Calculations on tetragonal YScSi [I4/mmm] with r2SCAN meta-GGA yield a total magnetic moment per formula unit of 0.84 μB.

With PBE+U, we obtain for K4CuFeF8 [P4/mmm] (remark: another spin order may be lower) a total magnetic moment per formula unit of 5.00 μB.

Calculations on Pd6ZrO8 [Fm-3m] with r2SCAN meta-GGA yield a total magnetic moment per formula unit of 0.00 μB.

With r²SCAN+rVV10, we obtain for tetragonal LuSbO3 [P4/nmm] a total magnetic moment per formula unit of 0.00 μB.